crystal, space group, functional, result
Mg₂PbSnS₄, P2/m, PET-OMat-S (machine-learned potential), cell volume V 175.5 Å³; number of formula units Z 1; volume per atom 21.94 Å³
La₃NbO₇, Cmcm, SevenNet-l3i5 (machine-learned potential), volume of the conventional unit cell (Z = 4) 672.2 Å³
Pt₂CuGa, Fm3̄m, r2SCAN+D3(BJ)-ATM, cell volume (Z = 4) 221.4 Å³
InGaAl₂O₆, R3, PBEsol, volume of the conventional unit cell (hexagonal axes) 294.1 Å³; number of atoms in the cell 30
InAsSe, Pnma, r2SCAN+rVV10, cell volume 321.2 Å³; number of atoms in the cell 12
Ga4AlInAs2Sb4, C2, r2SCAN+rVV10+SOC, unit-cell volume (Z = 2) 657.6 Å³
Ba5Se2S2Te, Cm, PBEsol, cell volume 702.0 Å³; number of atoms in the cell 20
CuPt₂RhO₆, Cmmm, r²SCAN, unit-cell volume (20 atoms) 221.8 Å³